{"compound": "L10 iron palladium", "system": "evaluated at temperature T = 600 K", "method": "r²SCAN", "remark": "metallic, and in good metals electrons carry most of the heat; by PBEsol, their part is 320 W/(m K) at 300 K; the lattice part leaves out scattering by electrons, so may be too high", "phononic part of the thermal conductivity [W/(m·K)]": 4.0, "isotope-pure lattice thermal conductivity (LTC) [W/(m·K)]": 4.0, "lattice thermal conductivity at a grain size of 100 nm [W/(m·K)]": 3.4, "phonon thermal diffusivity [mm²/s]": 1.3, "constant-volume volumetric heat capacity ρc_v [MJ/(m³ K)]": 2.98, "heat-capacity-weighted phonon–phonon linewidth in per cent of frequency": 4.9}
{"compound": "CsSm2CuSe4", "space_group": "Cmcm", "system": "at 300 K", "method": "r2SCAN+rVV10", "phononic part of the thermal conductivity [W/(m·K)]": 2.1, "isotope-pure lattice thermal conductivity (LTC) [W/(m·K)]": 2.2, "lattice thermal conductivity at a grain size of 100 nm [W/(m·K)]": 1.5, "phonon thermal diffusivity [mm²/s]": 1.5, "constant-volume volumetric heat capacity ρc_v [MJ/(m³ K)]": 1.44, "heat-capacity-weighted phonon–phonon linewidth in per cent of frequency": 2.2}
{"compound": "K2SrP4O12", "space_group": "I-4", "system": "at 600 K", "method": "r²SCAN", "κ_L along a [W/(m·K)]": 0.75, "LTC along the b-axis [W/(m·K)]": 0.75, "κ_L,c [W/(m·K)]": 0.59}
{"compound": "scandium oxysulphide", "space_group": "P6_3/mmc, no. 194", "system": "evaluated at temperature T = 300 K", "method": "r²SCAN", "phononic part of the thermal conductivity [W/(m·K)]": 15, "isotope-pure lattice thermal conductivity (LTC) [W/(m·K)]": 15, "lattice thermal conductivity at a grain size of 100 nm [W/(m·K)]": 11, "phonon thermal diffusivity [mm²/s]": 6.1, "constant-volume volumetric heat capacity ρc_v [MJ/(m³ K)]": 2.45, "heat-capacity-weighted phonon–phonon linewidth in per cent of frequency": 1.0}
{"compound": "potassium cuprate(III)", "space_group": "Cmcm, no. 63", "system": "evaluated at temperature T = 600 K", "method": "r²SCAN", "phononic part of the thermal conductivity [W/(m·K)]": 3.0, "isotope-pure lattice thermal conductivity (LTC) [W/(m·K)]": 3.0, "lattice thermal conductivity at a grain size of 100 nm [W/(m·K)]": 2.8, "phonon thermal diffusivity [mm²/s]": 1.3, "constant-volume volumetric heat capacity ρc_v [MJ/(m³ K)]": 2.24, "heat-capacity-weighted phonon–phonon linewidth in per cent of frequency": 6.0}
{"compound": "chalcopyrite copper thiogallate", "system": "evaluated at temperature T = 600 K", "method": "r²SCAN", "κ_L along a [W/(m·K)]": 4.6, "LTC along the b-axis [W/(m·K)]": 4.6, "κ_L,c [W/(m·K)]": 5.2}
{"compound": "TbScO3", "space_group": "Pnma", "system": "at 600 K", "method": "r²SCAN", "κ_L along a [W/(m·K)]": 1.9, "LTC along the b-axis [W/(m·K)]": 1.9, "κ_L,c [W/(m·K)]": 2.1}
{"compound": "Cu3VTe2Se2", "space_group": "Cmm2, no. 35", "system": "evaluated at temperature T = 600 K", "method": "r²SCAN", "κ_L along a [W/(m·K)]": 2.9, "LTC along the b-axis [W/(m·K)]": 2.7, "κ_L,c [W/(m·K)]": 2.6}
{"compound": "Cd2Si2AsP3", "space_group": "C2, no. 5", "system": "evaluated at temperature T = 300 K", "method": "r²SCAN", "κ_L along a [W/(m·K)]": 9.9, "LTC along the b-axis [W/(m·K)]": 10, "κ_L,c [W/(m·K)]": 10}
{"compound": "MnPtAsO6", "space_group": "C2/c", "system": "at 300 K", "method": "r2SCAN+U", "κ_L along a [W/(m·K)]": 17, "LTC along the b-axis [W/(m·K)]": 16, "κ_L,c [W/(m·K)]": 5.5}
{"compound": "Ba3In(BO3)3", "space_group": "R-3", "system": "at 600 K", "method": "r²SCAN", "κ_L along a [W/(m·K)]": 1.3, "LTC along the b-axis [W/(m·K)]": 1.3, "κ_L,c [W/(m·K)]": 1.7}
{"compound": "CaIn2SnTe4", "space_group": "P2/m, no. 10", "system": "evaluated at temperature T = 300 K", "method": "r2SCAN+rVV10", "remark": "metallic, and in good metals electrons carry most of the heat; the lattice part leaves out scattering by electrons, so may be too high", "κ_L along a [W/(m·K)]": 1.4, "LTC along the b-axis [W/(m·K)]": 1.4, "κ_L,c [W/(m·K)]": 1.4}